monoclinic CuTe₂Zr (#11) was studied in r2SCAN+rVV10, where its total spin moment equals 0.00 μB per formula unit. Within r2SCAN+rVV10, monoclinic Br₈Na₂PuSr (#10) is found to have a total spin moment of 0.00 μB/formula unit.